When amorphous Si89Ti11 oxide is calculated with r²SCAN+rVV10 (remark: a learned potential made the glass), the vibrational contribution to the entropy at 300 K is 1.74 k_B per atom and the zero-point vibrational energy is 102 meV atom⁻¹.
When amorphous 26.6Al₂O₃-73.4TeO₂ (mol%) is calculated with r²SCAN+rVV10 (remark: a learned potential made the glass), the vibrational contribution to the entropy at 300 K is 2.43 k_B per atom and the zero-point vibrational energy is 72.9 meV atom⁻¹.
When V₂O₄F (space group Cc, no. 9) is calculated with r²SCAN+U, the lattice vibrational entropy at 50 K is 11.2 J/(mol K), the lattice vibrational entropy at 100 K is 37.1 J/(mol K), the lattice vibrational entropy at 200 K is 92.4 J/(mol K), the lattice vibrational entropy at 298 K is 138.6 J/(mol K), the lattice vibrational entropy at 600 K is 240.1 J/(mol K) and the lattice vibrational entropy at 1000 K is 323.4 J/(mol K).
When Ti2Ta4C3P3 (space group C2/c) is calculated with r2SCAN, the distance to the convex hull is 0.0 meV atom⁻¹, the cohesive energy E_c is 7.19 eV per atom, the total density of states (TDOS) at E_F is 0.23 per eV per atom, the Sommerfeld parameter γ from the bare DOS at E_F is 6.6 mJ/(mol K²), the density is 9.99 g/cm3 and the formation energy with SOC is -0.999 eV per atom.